With GGA-PBEsol, we obtain for AlGaN2 [P-3m1] a unit-cell volume (12 atoms) of 106.2 Å³.
With r²SCAN+rVV10, we obtain for Sc2Ge2SeF13 [P-1] a unit-cell volume (36 atoms) of 511.9 Å³ and a volume per atom of 14.22 Å³.
With r²SCAN, we obtain for LiAuGe2Cl6 [R-3] a unit-cell volume (hexagonal axes) of 989.1 Å³ and a number of formula units Z of 3.
Calculations on Co6Y13 [Im-3] with r²SCAN yield a unit-cell volume of 967.5 Å³, a number of atoms in the cell of 38 and a volume per atom of 25.46 Å³.
Calculations on ilmenite (TiFeO3) with GGA-PBE yield a unit-cell volume (hexagonal axes) of 314.7 Å³, a number of atoms in the cell of 30 and a volume per atom of 10.49 Å³.
Calculations on Pb2RbCsF6 [Pm] with WC yield a unit-cell volume of 242.4 Å³, a number of formula units Z of 1 and a volume per atom of 24.24 Å³.
With GGA-PBEsol, we obtain for NbYO4 [C2/m] a unit-cell volume (24 atoms) of 362.5 Å³.
Calculations on InIrTiMg [P4mm] with r²SCAN yield a unit-cell volume (Z = 1) of 70.92 Å³ and a volume per atom of 17.73 Å³.
With r²SCAN, we obtain for SnCd3S4 [I-42m] a unit-cell volume (Z = 2) of 437.4 Å³ and a volume per atom of 27.34 Å³.
Calculations on HfSn2GeO8 [Cmm2] with MACE-MPA-0 (machine-learned potential) yield a unit-cell volume of 283.8 Å³, a number of atoms in the cell of 24 and a volume per atom of 11.82 Å³.
Calculations on InSeI [Pnma] with HSE06+D3 yield a unit-cell volume (12 atoms) of 394.1 Å³.
Calculations on AuZn3 [P-6m2] with GGA-PBEsol yield a unit-cell volume of 60.04 Å³, a number of atoms in the cell of 4 and a volume per atom of 15.01 Å³.
With r²SCAN+U, we obtain for Co2Cu4YCaSr4O14 [C2/m] a unit-cell volume of 664.6 Å³ and a number of atoms in the cell of 52.
With r²SCAN+rVV10, we obtain for Ir2GaAl [P4/mmm] a unit-cell volume (4 atoms) of 54.29 Å³.
With rSCAN, we obtain for ZnTe a unit-cell volume of 229.2 Å³ and a number of formula units Z of 4.
Calculations on cubic SrCl2 with PET-OMAD-S (machine-learned potential) yield a unit-cell volume (Z = 4) of 329.6 Å³ and a volume per atom of 27.47 Å³.